DFT results

SiWO5 (Amm2, #38) was studied in PET-OMat-S (machine-learned potential) (remark: without LO-TO splitting), where its highest phonon wavenumber at q = 0 (without LO–TO splitting) equals 886 cm-1. Within DFT-r2SCAN, a (101)-oriented Y2FeAl4Ge2 surface (I4/mmm, #139) (Al termination above Ge) is found to have a displacement of surface aluminum atoms away from the middle of the slab of -0.11 Å. Cd4SSe2Te (P-4m2, #115) was studied in DFT-r2SCAN, where its wavenumber of the lowest-lying optical phonon at the Brillouin zone centre (negative if imaginary) equals 32.45 cm-1, its mean κ_lat (T = 300 K) equals 4.294 W/m-K, its 300 K lattice thermal conductivity (LTC) transverse to the c axis equals 4.606 W/m-K, its phonon thermal conductivity along the c-axis at 300 K equals 3.669 W/m-K and its average lattice thermal conductivity of the isotopically pure crystal at 300 K equals 4.355 W/m-K. Within DFT-r2SCAN, Sc3Au4 (I4/mmm) is found to have an intraband plasma frequency of 3.66 eV, a root-mean-square Fermi velocity of 4.91 ×10⁵ m/s, a figure of merit ρ_0λ of 19.2 ×10⁻¹⁶ Ω m², a minimum plasma frequency of 2.84 eV, a ħω_p (max) of 4.00 eV and a resistivity–mean free path product along the best axis of 16.0 ×10⁻¹⁶ Ω m². Y2InSbO7 (Imma, #74) was studied in DFT-r2SCAN, where its maximum polar LO phonon wavenumber equals 795 cm-1. KScBr4 (C2/c, #15) was studied in r2SCAN+rVV10, where its V/N equals 32.5 A^3/atom. Cu2MgBr4 (I-42m) was studied in r2SCAN+rVV10, where its distance to the convex hull equals 76 meV atom⁻¹, its cohesive energy per atom equals 3.15 eV atom⁻¹ and its ρ equals 4.42 g/cm3. FePd2Cu (P4/mmm) (+1.5% uniaxial strain along [001]) was studied in DFT-PBEsol, where its DOS near E_F (about ±0.2 eV) equals 0.667 states/eV per atom, its average band velocity magnitude at E_F equals 4.564 10⁵ m/s, its spin polarisation in the vicinity of the Fermi level equals -47.80 %, its maximum local spin moment equals 2.999 Bohr magnetons, its elastic strain energy equals 0.761 meV atom⁻¹ and its σ (uniaxial, tension positive) equals 1.492 GPa.